Computed values

| crystal | space group | functional | result |
|---|---|---|---|
| cubic MgHfIr₂ | Fm3̄m | r²SCAN | energy above the hull (EAH) 0.0 meV atom⁻¹; cohesive energy 6.49 eV/atom; total density of states (TDOS) at EF 0.05 per eV per atom; γ_band 0.48 mJ/(mol K²); calculated density 15.25 g/cm^3; formation energy E_f calculated with spin–orbit coupling (SOC) -0.898 eV/atom |
| tetragonal Co₂IrAl₃ | P4/mmm | r²SCAN | energy above the hull (EAH) 17 meV atom⁻¹; cohesive energy 5.27 eV/atom; total density of states (TDOS) at EF 0.21 per eV per atom; γ_band 3.00 mJ/(mol K²); calculated density 8.94 g/cm^3; formation energy E_f calculated with spin–orbit coupling (SOC) -0.698 eV/atom |
| tetragonal Ag₃F₂ | I4/mmm | r²SCAN | energy above the hull (EAH) 34 meV atom⁻¹; cohesive energy 3.02 eV/atom; total density of states (TDOS) at EF 0.09 per eV per atom; γ_band 1.05 mJ/(mol K²); calculated density 8.59 g/cm^3 |
| LaZn3Si2 | C2/m | r²SCAN | energy above the hull (EAH) 116 meV atom⁻¹; cohesive energy 3.27 eV/atom; total density of states (TDOS) at EF 0.31 per eV per atom; γ_band 4.32 mJ/(mol K²); calculated density 5.87 g/cm^3 |